Computed values

YSc₂Zn₆ [P6/mmm] was studied in DFT-r2SCAN, where its E_hull equals 29 meV per atom, its cohesive energy Ec equals 2.73 eV/atom, its density of states at the Fermi energy equals 0.57 per eV per atom, its unrenormalized Sommerfeld coefficient γ0 equals 12.06 mJ/(mol K²) and its mass density equals 5.83 g/cm^3. Within DFT-r2SCAN, Mg₆Ni₂In [Immm] is found to have an E_hull of 20 meV per atom, a cohesive energy Ec of 2.55 eV/atom, a density of states at the Fermi energy of 0.42 per eV per atom, an unrenormalized Sommerfeld coefficient γ0 of 8.91 mJ/(mol K²) and a mass density of 3.67 g/cm^3.